Crystal, Space group, Functional, Remark, Result
rhombohedral FeNi, #166, rVV10, -, unit cell volume (hexagonal axes) 68.74 Å³; number of formula units Z 3
tetragonal Ir₂PtAl₃, #123, PET-OMat-S (machine-learned potential), -, unit cell volume 84.56 Å³; number of atoms in the cell 6
Ta3W13, Amm2, EAM (force field), -, unit cell volume (32 atoms) 517.1 Å³
rhombohedral Be₃HgZn₃Te₇, #160, r2SCAN, -, "unit cell volume (hexagonal axes, Z = 3) 1131 Å³"
monoclinic BaScF, #15, r2SCAN, -, unit cell volume (Z = 48) 4327 Å³
orthorhombic BaSrZr₂O₆, #38, rigid-ion Morse (force field), doubtful, unit cell volume 291.5 Å³; number of atoms in the cell 20
Rb2ZrClI5, I4mm, r2SCAN+rVV10+SOC, -, unit cell volume 725.5 Å³; number of atoms in the cell 18
monoclinic MgMoSe₄, #13, r2SCAN, -, unit cell volume (12 atoms) 283.4 Å³; volume per atom 23.61 Å³
monoclinic HgAl₂PbBr₄, #12, HISS+SOC, -, unit cell volume 545.5 Å³; number of atoms in the cell 16
monoclinic PtSiS, #14, r2SCAN, -, unit cell volume (12 atoms) 201.8 Å³
orthorhombic Ba₄AsI₅, #71, PBEsol, -, unit cell volume (20 atoms) 893.5 Å³; volume per atom 44.68 Å³
Ag4Br3I, Pm-3m, PET-OMAD-S (machine-learned potential), -, unit cell volume 191.3 Å³; number of formula units Z 1; volume per atom 23.91 Å³
rhombohedral Ag₂PbWO₆, #146, r2SCAN, -, unit cell volume (hexagonal axes) 419.7 Å³; number of atoms in the cell 30; volume per atom 13.99 Å³
trigonal In₃GaNAs₃, #156, LDA, -, unit cell volume 182.0 Å³; number of formula units Z 1; volume per atom 22.75 Å³
hexagonal Ba₃SrH₆N₂Se₁₂, #174, r2SCAN, -, unit cell volume (24 atoms) 576.1 Å³; volume per atom 24.00 Å³
orthorhombic Ag₂PS₃, #44, HSEsol, -, unit cell volume 249.0 Å³; number of atoms in the cell 12; volume per atom 20.75 Å³